Computed values

According to r2SCAN, rhombohedral La1 O24 Sr7 Ta6 V2 (R32) has a total spin moment of 3.00 μB/formula unit.
According to r2SCAN, Mg4Ir7As6 (Im-3m) has a magnetic moment of 0.00 μB per formula unit.
At the r2SCAN level, rhombohedral O2 Pr1 Y1 (R-3m) (remark: doubtful: the cell isn't fully relaxed; another spin order may be lower) shows a total magnetic moment of 2.06 μB/formula unit.
According to r2SCAN+U, Ba2PtTiO6 (Fm-3m) has a total spin moment of 0.00 μB/formula unit.